First-principles data

| compound | symmetry | case | method | energy of nitrogen adsorption with the revised Perdew–Burke–Ernzerhof (RPBE) functional [eV] |
|---|---|---|---|---|
| ZrIn3 | I4/mmm | (114) surface | RPBE | -0.17 |
| ThOs2Si | Cmcm | - | RPBE | -1.37 |
| HfTa2N | P4/nmm | (110) surface, slab: large | RPBE | -3.02 |
| orthorhombic YFeSi (101) | Pnma | - | RPBE | -1.36 |
| orthorhombic Sc4Sb3Te | Cmmm | - | RPBE | 0.37 |